First-principles data

Formula; Space group; Theory; Result
Au2YLa; P4/mmm; DFT (r2SCAN); "interband ε2 (0.5 eV) 41; interband ε2 (0.75 eV) 36; interband ε2 (1 eV) 29; interband ε2 (1.25 eV) 21; interband ε2 (1.5 eV) 13; interband ε2 (2 eV) 13"
PtNi8Zr3; R3m; DFT (r2SCAN); "interband ε2 (3 eV) 15; interband ε2 (5 eV) 9.6"
Al3Ni2V; P4/mmm; DFT (r2SCAN); "interband ε2 (0.5 eV) 27; interband ε2 (0.75 eV) 34; interband ε2 (1 eV) 43; interband ε2 (1.25 eV) 37; interband ε2 (1.5 eV) 35; interband ε2 (2 eV) 20"
Ni2Mg2H5; P4/mmm; DFT (r2SCAN); "interband ε2 (0.5 eV) 6.8; interband ε2 (0.75 eV) 7.2; interband ε2 (1 eV) 11; interband ε2 (1.25 eV) 9.1; interband ε2 (1.5 eV) 12; interband ε2 (2 eV) 13"
BiY5Te4; Immm; r2SCAN+rVV10; "interband ε2 (0.5 eV) 13; interband ε2 (0.75 eV) 3.9; interband ε2 (1 eV) 2.4; interband ε2 (1.25 eV) 1.9; interband ε2 (1.5 eV) 1.9; interband ε2 (2 eV) 3.1"
PdIr5W2; Amm2; DFT (r2SCAN); "interband ε2 (3 eV) 34; interband ε2 (5 eV) 13"
Ni2Te3Se; C2/m; r2SCAN+rVV10; "interband ε2 (3 eV) 8.0; interband ε2 (5 eV) 4.4"
InCu2Pt5; Pbam; DFT (r2SCAN); "interband ε2 (0.5 eV) 131; interband ε2 (0.75 eV) 84; interband ε2 (1 eV) 57; interband ε2 (1.25 eV) 40; interband ε2 (1.5 eV) 32; interband ε2 (2 eV) 22"
Al2FeNb; P4/mmm; DFT (r2SCAN); "interband ε2 (3 eV) 17; interband ε2 (5 eV) 8.0"
TiMn; Pm-3m; DFT (r2SCAN); "interband ε2 (3 eV) 20; interband ε2 (5 eV) 10"
AlInAu4; C2/m; DFT (r2SCAN); "interband ε2 (0.5 eV) 51; interband ε2 (0.75 eV) 47; interband ε2 (1 eV) 42; interband ε2 (1.25 eV) 30; interband ε2 (1.5 eV) 21; interband ε2 (2 eV) 12"
Al4NiMg; Cmcm; DFT (r2SCAN); "interband ε2 (0.5 eV) 88; interband ε2 (0.75 eV) 73; interband ε2 (1 eV) 52; interband ε2 (1.25 eV) 38; interband ε2 (1.5 eV) 37; interband ε2 (2 eV) 30"
AlGa2La; Ama2; DFT (r2SCAN); "interband ε2 (0.5 eV) 40; interband ε2 (0.75 eV) 39; interband ε2 (1 eV) 39; interband ε2 (1.25 eV) 42; interband ε2 (1.5 eV) 44; interband ε2 (2 eV) 27"
In3Rh4Y2; Cmce; DFT (r2SCAN); "interband ε2 (3 eV) 12; interband ε2 (5 eV) 6.7"
W2Ta; Cmcm; DFT (r2SCAN); "interband ε2 (3 eV) 19; interband ε2 (5 eV) 18"
SnPdMg; Pnma; DFT (r2SCAN); "interband ε2 (0.5 eV) 54; interband ε2 (0.75 eV) 55; interband ε2 (1 eV) 42; interband ε2 (1.25 eV) 34; interband ε2 (1.5 eV) 25; interband ε2 (2 eV) 13"
Dy4RhIn; F-43m; DFT (r2SCAN); "interband ε2 (0.5 eV) 80; interband ε2 (0.75 eV) 49; interband ε2 (1 eV) 40; interband ε2 (1.25 eV) 34; interband ε2 (1.5 eV) 22; interband ε2 (2 eV) 15"
Rh4Zn3As; P4/mmm; DFT (r2SCAN); "interband ε2 (3 eV) 14; interband ε2 (5 eV) 6.3"
PtRh; R-3m; DFT (r2SCAN); "interband ε2 (3 eV) 12; interband ε2 (5 eV) 3.9"
Ga4Rh2RuCa; R-3m; DFT (r2SCAN); "interband ε2 (3 eV) 13; interband ε2 (5 eV) 5.4"
Ir2La3Si3; Cmcm; DFT (r2SCAN); "interband ε2 (3 eV) 12; interband ε2 (5 eV) 8.5"
PdIrMg2; Fm-3m; DFT (r2SCAN); "interband ε2 (0.5 eV) 25; interband ε2 (0.75 eV) 30; interband ε2 (1 eV) 29; interband ε2 (1.25 eV) 27; interband ε2 (1.5 eV) 23; interband ε2 (2 eV) 15"
CuPdRhMg; F-43m; DFT (r2SCAN); "interband ε2 (3 eV) 10; interband ε2 (5 eV) 4.9"
Ga2LaCa; Fm-3m; DFT (r2SCAN); "interband ε2 (3 eV) 7.6; interband ε2 (5 eV) 3.9"
Au2AgCu2; P4/mbm; DFT (r2SCAN); "interband ε2 (0.5 eV) 73; interband ε2 (0.75 eV) 42; interband ε2 (1 eV) 31; interband ε2 (1.25 eV) 22; interband ε2 (1.5 eV) 15; interband ε2 (2 eV) 10"
Pt14AgSb; Cmmm; DFT (r2SCAN); "interband ε2 (0.5 eV) 120; interband ε2 (0.75 eV) 73; interband ε2 (1 eV) 46; interband ε2 (1.25 eV) 34; interband ε2 (1.5 eV) 25; interband ε2 (2 eV) 18"
hexagonal close-packed Tm; -; DFT (r2SCAN); "interband ε2 (0.5 eV) 24; interband ε2 (0.75 eV) 22; interband ε2 (1 eV) 21; interband ε2 (1.25 eV) 22; interband ε2 (1.5 eV) 20; interband ε2 (2 eV) 18"
Ti4ZrN; C2/c; DFT (r2SCAN); "interband ε2 (3 eV) 15; interband ε2 (5 eV) 7.7"
Sr2PdZn; R3m; r2SCAN+rVV10; "interband ε2 (0.5 eV) 56; interband ε2 (0.75 eV) 36; interband ε2 (1 eV) 18; interband ε2 (1.25 eV) 12; interband ε2 (1.5 eV) 15; interband ε2 (2 eV) 5.7"
PdBa2Si; Amm2; DFT (r2SCAN); "interband ε2 (3 eV) 12; interband ε2 (5 eV) 4.9"
Sn4CuRh3Sr2; P-4m2; DFT (r2SCAN); "interband ε2 (0.5 eV) 90; interband ε2 (0.75 eV) 50; interband ε2 (1 eV) 29; interband ε2 (1.25 eV) 23; interband ε2 (1.5 eV) 14; interband ε2 (2 eV) 11"
Pd3Nb2; I4/mmm; DFT (r2SCAN); "interband ε2 (3 eV) 15; interband ε2 (5 eV) 9.9"